First-principles data

| Compound | Space group | Case | Method | Remark | Result |
|---|---|---|---|---|---|
| orthorhombic TaVMo₂ | Pmma, no. 51 | - | DFT-r2SCAN | - | formation energy -0.14 eV per atom |
| MgGaAlSeS2Te | P1 | -0.8% biaxial strain in the (001) plane | r2SCAN+SOC | - | cell volume per atom 25.4 Å³ per atom |
| orthorhombic RbZnAlAs₂ | Cmme, no. 67 | - | r2SCAN+rVV10 shifted to the HSE06 gap | - | n (E ∥ a, λ = 589 nm) 3.22; refractive index for 589 nm light polarised parallel to the b-axis 2.82; index of refraction for c-polarized light (589 nm) 3.21 |
| cubic perovskite CsCaBr3 | Pm-3m | +1% uniaxial strain along [001], other dimensions held | r2SCAN+D3(BJ) | - | total energy per atom referenced to zero strain 0.502 meV/atom; axial stress under uniaxial loading (tensile positive) 0.507 GPa |
| Ho(OH)2Cl | P21/m | - | r2SCAN+rVV10 | - | u_rms(H) along a at 298 K 0.167 Å; rms displacement of H along the b axis at 298 K 0.185 Å; rms displacement of H along c at 298 K 0.127 Å; u_rms(Cl) along a at 298 K 0.116 Å; rms displacement of Cl along the b axis at 298 K 0.098 Å; rms displacement of Cl along c at 298 K 0.095 Å |
| Ti6CN2 | P42/mnm | - | DFT-r2SCAN | - | TCR at 300 K 0.44 % per K; volume resistivity at 77 K 2.0 micro-ohm cm; 8 nm wire resistivity at 300 K along the best of three axes 29 micro-ohm cm; current-weighted electron mean free path at 300 K 5.3 nm; Drude lifetime τ_D at T = 300 K 15 fs; electronic part of the thermal conductivity at 300 K derived from the electrical resistivity via the W–F law 25 W/mK |
| orthorhombic magnesium ditantalate | Pmn2₁, no. 31 | - | DFT-r2SCAN | - | u_rms(Mg) along a at 298 K 0.088 Å; rms displacement of Mg along the b axis at 298 K 0.083 Å; rms displacement of Mg along c at 298 K 0.080 Å; u_rms(Ta) along a at 298 K 0.064 Å; rms displacement of Ta along the b axis at 298 K 0.055 Å; rms displacement of Ta along c at 298 K 0.059 Å |
| tetragonal V₂Fe₅SiB₂ | P4/mbm, no. 127 | - | DFT-r2SCAN | - | zz component of the B electric-field-gradient tensor in its principal axis system -0.11 ×10²¹ V/m²; η of the EFG at B 0.95; abs(C_Q) for B 0.111 MHz; highest B NQR frequency 0.064 MHz |
| MgCdTe2 | Pmc21 | neutral Cd vacancy, Cd-rich | r2SCAN+rVV10 | - | change in net magnetic moment 0.0 μB |
| tetragonal ScZrTa₂C₄ | I4/mmm, no. 139 | - | DFT-r2SCAN | - | total DOS at the Fermi energy calculated with SOC 0.19 per eV per atom; atomization energy per atom with SOC 7.72 eV per atom |
| rhombohedral ordered Cd₀.₈Zn₀.₂Se | R3m, no. 160 | start: r²SCAN | GW (G₀W₀@r2SCAN) | - | computed E_g 1.85 eV |
| Be in place of Ga at the interface of Pd(001) on GaAs(001) | - | 1.56×10¹⁴ per cm² | DFT-r2SCAN | a nearly equal site gives another shift; a lone dopant may differ; an idealized interface; this method failed its lab check on Si and Ge | n-type Schottky barrier Φ_Bn 0.53 eV; hole barrier height 0.43 eV |
| hexagonal Sm₃MnGaS₇ | P6₃, no. 173 | evaluated at temperature T = 300 K | DFT-r2SCAN | - | median free path ℓ of the phonons that carry heat 48 nm; median group velocity v_g of the heat carriers 2.4 km s⁻¹; τ_median of heat-conducting phonons 15 ps |
| tetragonal SrSiAs₂ (110) surface | I4̄2d, no. 122 | - | r2SCAN+rVV10 | - | surface ionization potential 4.13 eV |
| film of hexagonal Ta₂AlC(0001) on tetragonal BaSrTi₂O₆(100) [perovskite (110)] | - | - | r2SCAN+rVV10 | - | shortest interfacial contact distance 2.13 Å; interfacial dipole 1.35 eV |
| tetragonal zirconium(IV) oxide | - | - | DFT-r2SCAN | - | mean phonon frequency ⟨ω⟩ for Zr atoms 211 cm^-1; mean phonon frequency ⟨ω⟩ for O atoms 445 cm^-1 |
| triclinic KLi₃PbO₄ | P1̄, no. 2 | electrons as charge carriers | HSE06 with spin–orbit coupling | - | (S²σ/τ)_max at T = 300 K 2.9 ×10¹⁰ W/(m K² s); (S²σ/τ)_max at T = 600 K 7.9 ×10¹⁰ W/(m K² s); (S²σ/τ)_max at T = 900 K 14 ×10¹⁰ W/(m K² s) |
| orthorhombic TiTa₆Rh | Amm2, no. 38 | - | DFT-r2SCAN | - | bare conduction-electron plasma energy E_p 5.85 eV; minimum unscreened plasma energy over polarizations 5.68 eV; lowest-energy plasmon 21.59 eV; plasmonic quality factor −ε_1/ε_2 at 633 nm 0.27; total solar absorptance of an opaque surface 35 %; VLT (10 nm film) 21 % |
| trigonal Y₇Ir₁₆O₄₅(BO₃) | P31m, no. 157 | - | DFT-r2SCAN | - | shear elastic modulus 54 GPa; Young's modulus 143 GPa |
| Td-WTe₂–1L-PtSe₂ interface | - | - | r2SCAN+rVV10 | - | work of adhesion W_adh for rigid separation 0.257 J/m2; interlayer spacing at the contact 3.41 Å; WF of the contact 4.69 eV; vacuum level with the sheet relative to that without it 0.200 eV |
| orthorhombic GeAsSe | Pnna, no. 52 | electrons as charge carriers | r2SCAN with spin–orbit coupling | - | Seebeck coefficient α for a doping density of 1e+18/cm³ at 900 K -700 uV/K; Seebeck coefficient α for a doping density of 1e+19/cm³ at 900 K -502 uV/K; Seebeck coefficient α for a doping density of 1e+20/cm³ at 900 K -306 uV/K; Seebeck coefficient α for a doping density of 1e+21/cm³ at 900 K -121 uV/K |
| cubic Tl₂UPuO₆ | Fm3̄m, no. 225 | - | DFT-HSE06 | - | computed smallest valence-to-conduction band separation at the same k-point 2.76 eV |
| cubic pyrochlore scandium digermanate | - | - | DD-RSH-CAM with spin-orbit coupling | - | computed E_g 7.07 eV |
| monoclinic CuCdAlSe₃ | Cm, no. 8 | - | SevenNet-l3i5 (machine-learned potential) | - | formation energy -0.62 eV per atom |